formula; symmetry; system; theory; remark; result
LiH₃N₃C₃O₃Cl; R3m, No. 160; -; DFT (PBEsol); -; "wavenumber of the lowest-lying optical phonon at the Brillouin zone centre (negative if imaginary) 48.52 cm⁻¹; average electronic part of the relative permittivity 2.594; static refractive index n(0) averaged over directions 1.611; optical birefringence (extraordinary minus ordinary) -0.297"
F4 Ge2 O1; Cc, No. 9; -; r²SCAN+rVV10 and r²SCAN; -; "electron Fröhlich coupling constant 7.59; valence-band Fröhlich constant 15.8; average longitudinal optical (LO) phonon energy 37 meV"
Ag1 As2; P2₁/c, No. 14; hole transport; r²SCAN + SOC; The undoped crystal's own electrons and holes change the coefficient by 10 μV/K or more up to 10¹⁸ per cm³ at 600 K and up to 10¹⁹ at 900 K, and the second set's often at heavier doping and lower temperature too. Those values, of which some even have their sign reversed, hang on the gap, and on giving electrons and holes the same relaxation time. r2SCAN usually makes a gap too narrow. HSE06 gives these bands a gap of 0.95 eV; "Seebeck coefficient S at T = 900 K and doping concentration 1e+18 cm⁻³ -54 uV/K; Seebeck coefficient S at T = 900 K and doping concentration 1e+19 cm⁻³ 313 uV/K; Seebeck coefficient S at T = 900 K and doping concentration 1e+20 cm⁻³ 297 uV/K; Seebeck coefficient S at T = 900 K and doping concentration 1e+21 cm⁻³ 130 uV/K"
As2 Sn1 Te4; R3̄m, No. 166; -; r²SCAN+rVV10; -; "G 25 GPa; tensile modulus 60 GPa"
ScF3; R-3c; holes; HSE06 + SOC; The holes are so heavy that they may hop rather than move in bands, which the calculation assumes; "Seebeck coefficient S at T = 600 K and doping concentration 1e+18 cm⁻³ 885 uV/K; Seebeck coefficient S at T = 600 K and doping concentration 1e+19 cm⁻³ 687 uV/K; Seebeck coefficient S at T = 600 K and doping concentration 1e+20 cm⁻³ 488 uV/K; Seebeck coefficient S at T = 600 K and doping concentration 1e+21 cm⁻³ 289 uV/K"
Cs1 H2 Na1; R3m, No. 160; -; HSE06 hybrid DFT; -; calculated bandgap energy 3.6 eV
B3 Ca4 O10 Sm1; Cm, No. 8; -; r2SCAN meta-GGA; -; highest infrared-active longitudinal optical mode frequency 1360 cm⁻¹
Dy1 Ni1 O3; Pnma, No. 62; -; HSE06 hybrid DFT; 4f levels left out; calculated energy gap for one spin direction 3.85 eV